formula; space group; method; result
AlPt6Ge; P4/mmm; r2SCAN; "states at the Fermi level per eV per atom of its element (Pt 5d) 0.61; states at the Fermi level per eV per atom of its element (Al 3p) 0.012; states at the Fermi level per eV per atom of its element (Ge 4s) 0.001; states at the Fermi level per eV per atom of its element (Ge 4p) 0.018"
Pt2CaGe3; C2/m; r2SCAN; "states at the Fermi level per eV per atom of its element (Ca 3d) 0.23; states at the Fermi level per eV per atom of its element (Pt 5d) 0.23; states at the Fermi level per eV per atom of its element (Ge 4s) 0.063; states at the Fermi level per eV per atom of its element (Ge 4p) 0.29"